Simulation summary

Within r²SCAN, MoTbO4F [P21/c] is found to have an electron Frohlich coupling of 6.29, a hole Frohlich coupling of 5.68 and a mean longitudinal polar phonon of 53 meV. Within r2SCAN+rVV10, ordered Rb0.5K0.5MgP [P4mm] is found to have a nearest neighbours (Mg–P) of 2.62 Å, a nearest neighbours (K–P) of 3.42 Å and a nearest neighbours (Rb–P) of 3.47 Å. RuRhNiO6 [P-31c] was studied in r2SCAN+U shifted to the HSE06 gap, where its computed onset above band gap equals 0.15 eV, its onset of direct absorption at 10 per μm equals 0.96 eV, its direct absorption at 589 nm equals 23 per μm and its efficiency of an ideal solar cell 0.5 μm thick by direct absorption equals 22.6 %. Within r²SCAN, TiY2Si2 [P4/mbm] is found to have a field gradient Vzz (Si) of 2.44 ×10²¹ V/m² and a field gradient's asymmetry (Si) of 0.09. Ir3NiSb8 [P2/m] was studied in r²SCAN, where its mean Bader charge (Ni) equals -0.28 e, its mean Bader charge (Ir) equals -0.89 e and its mean Bader charge (Sb) equals 0.37 e. Ag2Zn3F8 [C2/m] was studied in r²SCAN, where its elastic constant (C46) equals -4.2 GPa. Holes in Ca5Te4S [Immm] was studied in HSE06+SOC, where its Seebeck coefficient at 300 K (doping 1e+18 per cm³) equals 379 μV/K, its Seebeck coefficient at 300 K (doping 1e+19 per cm³) equals 193 μV/K, its Seebeck coefficient at 300 K (doping 1e+20 per cm³) equals 70 μV/K and its Seebeck coefficient at 300 K (doping 1e+21 per cm³) equals 22 μV/K. RuNbSi [P-6m2] (+3% (10-10) biaxial strain) was studied in HSE06, where its lowest optical phonon at the zone centre (negative if imaginary) equals 121.2 cm⁻¹. Within r²SCAN, Zn2Sc [P63/mmc] is found to have a plasma energy (a) of 3.5 eV and a plasma energy (c) of 2.8 eV. Zr2RhPd [Amm2] was studied in r²SCAN, where its colour CIELAB (L*) equals 77, its colour CIELAB (a*) equals 4, its colour CIELAB (b*) equals 1 and its colour CIELAB (C*) equals 4. Within r2SCAN+rVV10, a-ZnO–In2O3–SnO2–MgO (40.9 mol% ZnO, 13.6 mol% In2O3, 25 mol% SnO2, 20.5 mol% MgO) (remark: a learned potential made the glass) is found to have a density of 5.81 g/cm³. Within r²SCAN, InFeCe3S7 [P63] (remark: One compound that might be among its lowest competing phases, Ce3InS6 (structure by analogy, space group Pnnm, with 40 atoms in its primitive cell), went uncalculated, so the energy above the hull may be too low) is found to have an energy above hull of 20 meV/atom. Al4Mg2Si5O18 [Cccm] was studied in r²SCAN, where its magnetic moment equals 0.00 μB/atom. Within HSE06, YLiKCl5 [C2/c] is found to have a computed band gap of 6.27 eV. Within HSE06, C16H12Ag2N8 [P-1] is found to have a computed band gap of 3.58 eV. Within SCAN+rVV10, HfBaSe3 [P-1] is found to have a computed band gap of 0.46 eV.